Computed values

Calculations on antimonselite (Sb2Se3) with PBE+D3(BJ) yield a unit-cell volume (Z = 4) of 526.9 Å³.

Calculations on Au3Cu (Pmmn) with HISS yield a unit-cell volume of 130.5 Å³ and a number of formula units Z of 2.

Calculations on Sc3GaO (P63/mmc) with MACE-MPA-0 (machine-learned potential) yield a unit-cell volume (10 atoms) of 168.0 Å³.

Calculations on Ga2SSe2 (I41md) with PET-OMat-S (machine-learned potential) yield a unit-cell volume of 576.4 Å³, a number of formula units Z of 4 and a volume per atom of 28.82 Å³.

Calculations on HgMg4STe4 (R3m) with r²SCAN+D3(BJ) yield a unit-cell volume (hexagonal axes) of 935.5 Å³ and a number of formula units Z of 3.

Calculations on Zr2PdAuCu2In2 (P-4m2) with AM05 yield a unit-cell volume of 137.1 Å³ and a number of formula units Z of 1.

With PET-OMat-S (machine-learned potential), we obtain for Ga3Al2N3Sb2 (R3m) a unit-cell volume (hexagonal axes, Z = 3) of 519.8 Å³.

Calculations on Ni6Cu5Al (Immm) with r2SCAN yield a unit-cell volume (24 atoms) of 263.8 Å³ and a volume per atom of 10.99 Å³.

Calculations on TaAu (Cmmm) with PET-OMat-S (machine-learned potential) yield a unit-cell volume of 70.31 Å³ and a number of atoms in the cell of 4.

Calculations on ZrSe2 (C2/m) with PBEsol yield a unit-cell volume (18 atoms) of 446.4 Å³ and a volume per atom of 24.80 Å³.

Calculations on hcp Ru (P63/mmc) with revTPSS yield a unit-cell volume (2 atoms) of 26.60 Å³.

Calculations on Ba2SbAs3Bi2 (P1) with r2SCAN yield a unit-cell volume of 267.6 Å³, a number of formula units Z of 1 and a volume per atom of 33.45 Å³.

Calculations on K2SBr5Cl (I4mm) with MS0 yield a unit-cell volume (Z = 2) of 549.6 Å³.

Calculations on CdSnAs2 (P-4m2) with PBE+D3(BJ) yield a unit-cell volume of 114.6 Å³ and a number of formula units Z of 1.

Calculations on Si5GeSb8 (Cc) with LDA yield a unit-cell volume (56 atoms) of 1596 Å³.

With r²SCAN+SOC, we obtain for TaRu (Cmmm) a unit-cell volume (Z = 4) of 125.8 Å³ and a volume per atom of 15.72 Å³.